beta-Li<sub>3</sub>VO<sub>4</sub>; HSEsol; volume of the conventional unit cell (Z = 2) 163.8 Å³
orthorhombic Fe<sub>2</sub>CoPt<sub>3</sub>Ni<sub>2</sub> (Pmmm); DFT-PBEsol; volume of the conventional unit cell (Z = 1) 100.6 Å³; volume per atom 12.57 Å³
orthorhombic SrGaSbO (Pnma); r2SCAN+rVV10; volume of the conventional unit cell (16 atoms) 394.4 Å³
monoclinic Gd(SO<sub>4</sub>)F (P2<sub>1</sub>/c); DFT (r2SCAN); volume of the conventional unit cell (28 atoms) 343.8 Å³